With PET-MAD-S 1.6 (machine-learned potential), we obtain for W2Mo in Cmmm a unit cell volume (Z = 4) of 190.4 Å³. Calculations on Ba<sub>4</sub>Sr<sub>3</sub>CaBi<sub>4</sub> in No. 121 with PET-OMat-S (machine-learned potential) yield a unit cell volume of 1027 Å³ and a number of atoms in the cell of 24. With r2SCAN+rVV10, we obtain for In<sub>2</sub>Se<sub>3</sub> in No. 8 a unit cell volume of 1374 Å³ and a number of atoms in the cell of 50. With BLYP, we obtain for cubic KTaO<sub>3</sub> a unit cell volume (5 atoms) of 66.76 Å³ and a volume per atom of 13.35 Å³.